CuSnO$_{3}$ (copper(II) stannate) (Pmma) by rev-vdW-DF2 => unit-cell volume 118.6 Å³, number of atoms in the cell 10, volume per atom 11.86 Å³
PuNiC$_{2}$ (Amm2) by r2SCAN meta-GGA => unit cell volume 101.5 Å³, number of atoms in the cell 8, volume per atom 12.69 Å³
YRu$_{2}$GeSi (I4mm) by r2SCAN meta-GGA => cell volume 170.7 Å³, number of atoms in the cell 10
Ti$_{2}$TaIr$_{3}$ (Pmma) by r2SCAN meta-GGA => conventional cell volume 183.2 Å³, number of atoms in the cell 12